Calculated properties

With r2SCAN+U, we obtain for Cs2CoO3 (space group Cmce) an isochoric heat capacity C_V at T = 50 K of 51.0 J/(mol K), an isochoric heat capacity C_V at T = 100 K of 83.4 J/(mol K), an isochoric heat capacity C_V at T = 200 K of 113.4 J/(mol K), an isochoric heat capacity C_V at T = 298 K of 127.8 J/(mol K), an isochoric heat capacity C_V at T = 600 K of 142.8 J/(mol K) and an isochoric heat capacity C_V at T = 1000 K of 147.0 J/(mol K).

Calculations on Ti5NbPt6 (space group Cmmm) with r2SCAN meta-GGA yield a convex hull distance ΔE_hull of 29 meV/atom, a cohesive energy per atom of 6.26 eV/atom, an electronic DOS g(E_F) of 0.68 per eV per atom, a γ_bare of 19.3 mJ/(mol K²), a volumetric mass density of 13.44 g/cc and a ΔE_f with SOC of -0.919 eV/atom.

Calculations on Al2TeSe4 (space group I4/m) with r2SCAN+rVV10 yield a S_vib(50 K) of 32.9 J/(mol K), a S_vib(100 K) of 89.6 J/(mol K), a S_vib(200 K) of 179.2 J/(mol K), a S_vib(298 K) of 240.8 J/(mol K), a S_vib(600 K) of 357.0 J/(mol K) and a S_vib(1000 K) of 445.2 J/(mol K).

Calculations on NiPt5 (space group Cmmm) with r2SCAN meta-GGA yield a S_vib(50 K) of 30.6 J/(mol K), a S_vib(100 K) of 91.2 J/(mol K), a S_vib(200 K) of 180.0 J/(mol K), a S_vib(298 K) of 236.4 J/(mol K), a S_vib(600 K) of 339.0 J/(mol K) and a S_vib(1000 K) of 415.2 J/(mol K).